DFT results

1. PtIr<sub>2</sub>W<sub>2</sub>B<sub>5</sub> in Imm2: DFT-r2SCAN ħω_p (intraband, unscreened) 3.58 eV, lowest bare plasma energy over all polarisations 2.48 eV, total solar absorptance of an opaque surface 44 %, VLT (10 nm film) 24 %, width of the photon-energy range with hyperbolic dispersion 0.00 eV, ⟨ε<sub>2</sub>^inter⟩ (800–2500 nm) 38
2. Sn<sub>3</sub>Y<sub>2</sub> in P4/m: DFT-r2SCAN ħω_p (intraband, unscreened) 3.26 eV, lowest bare plasma energy over all polarisations 2.63 eV, lowest-energy plasmon 13.97 eV, quasi-static Q<sub>LSPR</sub> (−ε<sub>1</sub>/ε<sub>2</sub>) at 633 nm 0.17, total solar absorptance of an opaque surface 39 %, VLT (10 nm film) 20 %
3. full-Heusler BiPd<sub>2</sub>Y: DFT-r2SCAN ħω_p (intraband, unscreened) 3.39 eV, lowest-energy plasmon 12.26 eV, quasi-static Q<sub>LSPR</sub> (−ε<sub>1</sub>/ε<sub>2</sub>) at 633 nm 0.73, total solar absorptance of an opaque surface 45 %, VLT (10 nm film) 37 %, ⟨ε<sub>2</sub>^inter⟩ (800–2500 nm) 30
4. W<sub>3</sub>O<sub>8</sub> in Cmmm: r2SCAN+U ħω_p (intraband, unscreened) 3.08 eV, lowest bare plasma energy over all polarisations 1.11 eV, lowest-energy plasmon 1.94 eV, interband transition threshold 3.20 eV, transparency window width above the plasmon energy 1.25 eV, total solar absorptance of an opaque surface 69 %
5. quaternary Heusler CrFeCoGa in F-43m: DFT-r2SCAN ħω_p (intraband, unscreened) 1.39 eV, lowest-energy plasmon 16.40 eV, total solar absorptance of an opaque surface 42 %, VLT (10 nm film) 16 %, ⟨ε<sub>2</sub>^inter⟩ (800–2500 nm) 35
6. ZnAuCa<sub>2</sub>N in P2<sub>1</sub>/m: DFT-r2SCAN ħω_p (intraband, unscreened) 3.40 eV, lowest bare plasma energy over all polarisations 1.62 eV, lowest-energy plasmon 9.89 eV, total solar absorptance of an opaque surface 55 %, VLT (10 nm film) 47 %, width of the photon-energy range with hyperbolic dispersion 0.24 eV
7. Sc4Al3Sn in Pmm2: DFT-r2SCAN ħω_p (intraband, unscreened) 3.06 eV, lowest bare plasma energy over all polarisations 2.48 eV, lowest-energy plasmon 13.89 eV, total solar absorptance of an opaque surface 48 %, VLT (10 nm film) 32 %, width of the photon-energy range with hyperbolic dispersion 0.00 eV
8. CrV<sub>2</sub>Si in Ama2: DFT-r2SCAN ħω_p (intraband, unscreened) 2.05 eV, lowest bare plasma energy over all polarisations 2.00 eV, lowest-energy plasmon 21.32 eV, total solar absorptance of an opaque surface 37 %, VLT (10 nm film) 12 %, width of the photon-energy range with hyperbolic dispersion 0.00 eV
9. YZrRu2 in P4/mmm: DFT-r2SCAN ħω_p (intraband, unscreened) 6.02 eV, lowest bare plasma energy over all polarisations 5.88 eV, lowest-energy plasmon 11.72 eV, total solar absorptance of an opaque surface 44 %, VLT (10 nm film) 27 %, width of the photon-energy range with hyperbolic dispersion 0.00 eV
10. Sc4HfIr5 in P4/mmm: DFT-r2SCAN ħω_p (intraband, unscreened) 5.09 eV, lowest bare plasma energy over all polarisations 3.32 eV, lowest-energy plasmon 13.11 eV, quasi-static Q<sub>LSPR</sub> (−ε<sub>1</sub>/ε<sub>2</sub>) at 633 nm 0.41, total solar absorptance of an opaque surface 39 %, VLT (10 nm film) 36 %
11. Y<sub>3</sub>La<sub>4</sub>CaS<sub>8</sub> in R-3m: DFT-r2SCAN ħω_p (intraband, unscreened) 4.55 eV, quasi-static Q<sub>LSPR</sub> (−ε<sub>1</sub>/ε<sub>2</sub>) at 633 nm 1.4, total solar absorptance of an opaque surface 36 %, VLT (10 nm film) 74 %, width of the photon-energy range with hyperbolic dispersion 0.00 eV
12. Al<sub>2</sub>Pt<sub>3</sub> in P-3m1: DFT-r2SCAN ħω_p (intraband, unscreened) 6.35 eV, lowest bare plasma energy over all polarisations 6.19 eV, lowest-energy plasmon 21.00 eV, quasi-static Q<sub>LSPR</sub> (−ε<sub>1</sub>/ε<sub>2</sub>) at 633 nm 0.46, total solar absorptance of an opaque surface 32 %, VLT (10 nm film) 27 %
13. RuYLa<sub>2</sub>Sr in P4/mmm: DFT-r2SCAN ħω_p (intraband, unscreened) 2.86 eV, lowest bare plasma energy over all polarisations 2.56 eV, lowest-energy plasmon 10.05 eV, total solar absorptance of an opaque surface 43 %, VLT (10 nm film) 28 %, width of the photon-energy range with hyperbolic dispersion 0.00 eV
14. NiMg<sub>3</sub>Sc<sub>4</sub> in P4/mmm: DFT-r2SCAN ħω_p (intraband, unscreened) 3.87 eV, lowest bare plasma energy over all polarisations 2.58 eV, lowest-energy plasmon 12.32 eV, quasi-static Q<sub>LSPR</sub> (−ε<sub>1</sub>/ε<sub>2</sub>) at 633 nm 0.39, total solar absorptance of an opaque surface 40 %, VLT (10 nm film) 36 %
15. BiBa<sub>2</sub>As<sub>2</sub> in Cmmm: r2SCAN+rVV10 ħω_p (intraband, unscreened) 3.37 eV, lowest bare plasma energy over all polarisations 2.77 eV, lowest-energy plasmon 11.49 eV, total solar absorptance of an opaque surface 59 %, VLT (10 nm film) 38 %, width of the photon-energy range with hyperbolic dispersion 0.04 eV
16. Zn<sub>2</sub>Ag<sub>9</sub>Mg in P4/mmm: DFT-r2SCAN ħω_p (intraband, unscreened) 8.31 eV, lowest bare plasma energy over all polarisations 8.21 eV, quasi-static Q<sub>LSPR</sub> (−ε<sub>1</sub>/ε<sub>2</sub>) at 633 nm 5.9, total solar absorptance of an opaque surface 13 %, VLT (10 nm film) 51 %, width of the photon-energy range with hyperbolic dispersion 0.00 eV
17. PdCa<sub>2</sub>Si<sub>3</sub> in Fmmm: DFT-r2SCAN ħω_p (intraband, unscreened) 3.27 eV, lowest bare plasma energy over all polarisations 2.21 eV, lowest-energy plasmon 14.28 eV, total solar absorptance of an opaque surface 56 %, VLT (10 nm film) 35 %, width of the photon-energy range with hyperbolic dispersion 0.00 eV
18. Sc6IrPt5 in Cmmm: DFT-r2SCAN ħω_p (intraband, unscreened) 6.64 eV, lowest-energy plasmon 12.02 eV, quasi-static Q<sub>LSPR</sub> (−ε<sub>1</sub>/ε<sub>2</sub>) at 633 nm 0.98, total solar absorptance of an opaque surface 34 %, VLT (10 nm film) 56 %, width of the photon-energy range with hyperbolic dispersion 0.00 eV
19. PdAu3Ga2 in C2/m: DFT-r2SCAN ħω_p (intraband, unscreened) 5.54 eV, lowest bare plasma energy over all polarisations 5.00 eV, quasi-static Q<sub>LSPR</sub> (−ε<sub>1</sub>/ε<sub>2</sub>) at 633 nm 0.90, total solar absorptance of an opaque surface 29 %, VLT (10 nm film) 27 %, width of the photon-energy range with hyperbolic dispersion 0.00 eV
20. Nb4InC2Se in P-6m2: DFT-r2SCAN ħω_p (intraband, unscreened) 4.38 eV, lowest bare plasma energy over all polarisations 2.28 eV, lowest-energy plasmon 20.75 eV, quasi-static Q<sub>LSPR</sub> (−ε<sub>1</sub>/ε<sub>2</sub>) at 633 nm 0.01, total solar absorptance of an opaque surface 43 %, VLT (10 nm film) 27 %
21. AuPdLaGe<sub>2</sub> in P4/nmm: DFT-r2SCAN ħω_p (intraband, unscreened) 4.98 eV, lowest bare plasma energy over all polarisations 3.99 eV, lowest-energy plasmon 12.85 eV, total solar absorptance of an opaque surface 42 %, VLT (10 nm film) 28 %, width of the photon-energy range with hyperbolic dispersion 0.00 eV
22. Mg2Ni3Ir in R-3m: DFT-r2SCAN ħω_p (intraband, unscreened) 4.15 eV, lowest bare plasma energy over all polarisations 3.85 eV, lowest-energy plasmon 12.33 eV, quasi-static Q<sub>LSPR</sub> (−ε<sub>1</sub>/ε<sub>2</sub>) at 633 nm 0.51, total solar absorptance of an opaque surface 32 %, VLT (10 nm film) 24 %
23. GaZr<sub>2</sub>Y<sub>2</sub>Sb in I4mm: DFT-r2SCAN ħω_p (intraband, unscreened) 2.86 eV, lowest bare plasma energy over all polarisations 2.36 eV, lowest-energy plasmon 14.94 eV, total solar absorptance of an opaque surface 49 %, VLT (10 nm film) 34 %, width of the photon-energy range with hyperbolic dispersion 0.00 eV
24. AgNi<sub>4</sub>Zr in F-43m: DFT-r2SCAN ħω_p (intraband, unscreened) 3.63 eV, lowest-energy plasmon 8.65 eV, quasi-static Q<sub>LSPR</sub> (−ε<sub>1</sub>/ε<sub>2</sub>) at 633 nm 0.54, total solar absorptance of an opaque surface 37 %, VLT (10 nm film) 25 %, ⟨ε<sub>2</sub>^inter⟩ (800–2500 nm) 57